DFT results

Formula, Space group, Case, Theory, Result
FeCo₂Ga₄, Cmmm, -, r2SCAN, energy of formation -0.14 eV/atom
Cu₂HgSnTe₂Se₂, C2, "Cu-site vacancy, in the growth that favours it most", r²SCAN+rVV10 with HSE06 band edges, formation energy with Fermi level at valence band top (charge 0) 0.42 eV; formation energy with Fermi level at valence band top (charge -1) 0.47 eV
Y₈SiTe₄Se₃, R3̄m, "(101̄1) surface, outermost layer a half layer of Y, subsurface 2 Y, SiTe₂Se, 2 Y, 2 Y and Te₂Se₂ and, on the other side, outermost layer a half layer of Y, subsurface Te₂Se₂, 2 Y and 2 Y", r²SCAN+rVV10, mean surface energy 1.26 J/m²; mean tensile surface stress averaged over directions 0.6 N/m
La3Cu3In, Cmcm, -, r2SCAN, colour CIELAB (L*) 83; colour CIELAB (a*) -2; colour CIELAB (b*) 10; colour CIELAB (C*) 10
Ca₂Ni₃GaSi₄, P4̄m2, -, r2SCAN, absorption of a small sphere in water (400 to 700 nm) 21 μm²/μm³; absorption of a small sphere in water (700 to 1350 nm) 7.3 μm²/μm³
hexagonal WN(101̄2)/tetragonal SrO₂(001) interface, -, -, r²SCAN+rVV10, shortest distance across 1.77 Å
VNi₄Ga, C2/m, -, r2SCAN, shear modulus 78.4 GPa; Young's modulus 209 GPa; Poisson ratio 0.33; density 8.72 g/cm³; hydrostatic bulk modulus 209 GPa; universal anisotropy index 1.3
AgZn₂AlTe₄, I4̄2m, holes, r²SCAN+SOC, Seebeck coefficient at 600 K (doping 1e+18 per cm³) 566 μV/K; Seebeck coefficient at 600 K (doping 1e+19 per cm³) 370 μV/K; Seebeck coefficient at 600 K (doping 1e+20 per cm³) 190 μV/K; Seebeck coefficient at 600 K (doping 1e+21 per cm³) 71 μV/K
Ti₂VSn₂S₁₀, C2/m, "sheet, 1 layer", r²SCAN+D3(BJ), cleavage energy 0.35 J/m2
Y₂RuGeSi, C2/m, -, r2SCAN, "electrons per atom (filled shells, Ge 4p) 3.0; band centre from the Fermi level (filled shells, Ge 4p) -2.60 eV; electrons per atom (filled shells, Si 3p) 2.8; band centre from the Fermi level (filled shells, Si 3p) -3.35 eV"
ZrTiMn, Imma, -, r2SCAN, shear modulus 46.7 GPa; Young's modulus 119 GPa; Poisson ratio 0.27; density 5.89 g/cm³; hydrostatic bulk modulus 85.6 GPa; universal anisotropy index 0.08
CuHfVO5, P21/c, -, r2SCAN, net moment 0.00 μB/atom
K(110) on LaOCl(001), -, -, r²SCAN+rVV10 with HSE06 band edges, electron barrier 0.36 eV
C₂H₆ClCuN₇, P2₁/c, "neutral H-site vacancy, site 4e at 0.4 0.7 0.93, H-rich", r²SCAN+rVV10, unrelaxed formation energy 2.45 eV; change of net moment 1 μB
RbGeI₃, P2₁2₁2₁, -, r²SCAN+rVV10 and r²SCAN, strongest infrared line 44 cm-1; strongest infrared line's intensity 244 km/mol; total infrared intensity 796 km/mol; highest polar longitudinal frequency 172 cm-1
Al₄P₂AsSb, I4̄, -, LDA, hole mass (harmonic mean over directions) 0.274 m_e
junction between Na₀.₅K₀.₅TaO₃ and BaTiO₃ on a (001) GdScO₃ substrate, -, -, a dielectric-dependent hybrid+SOC, hole barrier from the first layer into the second -0.444 eV; computed first layer's gap 3.912 eV; computed second layer's gap 3.199 eV
MgScGa, P6₃/mmc, -, PET-OMat-S (machine-learned potential), lowest optical phonon at the zone centre (negative if imaginary) 83.98 cm⁻¹
Sr₃Al₂ZrO₉, P3̄m1, -, r2SCAN, mean field temperature 341 K; Curie Weiss temperature 341 K; magnon bandwidth 516 meV
SrGa₂H₂, P3̄m1, -, r2SCAN, resistivity times mean free path along worst axis 204 ×10⁻¹⁶ Ω m²
GdPdSb, P63mc, "(10-12) surface, ending in Pd over Sb and, on the other side, ending in Sb over Gd2Pd", r2SCAN, mean surface energy 1.03 J/m²; mean tensile surface stress averaged over directions 1.1 N/m
Ba₄ZnGa, P4/mmm, -, r²SCAN+rVV10, log moment slope with log volume 1.62; hydrostatic bulk modulus 15.5 GPa
Sc₂Ni₂Al, C2/c, -, r2SCAN, permittivity at 633 nm (ε1) -3.2; permittivity at 633 nm (ε2) 17
Ta₇Pt, I4/mmm, -, MACE-MPA-0 (machine-learned potential), shear modulus (Hill average) 64.33 GPa; Young's modulus (Hill average) 177.3 GPa; elastic constant C11 342.4 GPa; elastic constant C12 183.9 GPa; elastic constant C13 209.4 GPa; elastic constant C33 290.8 GPa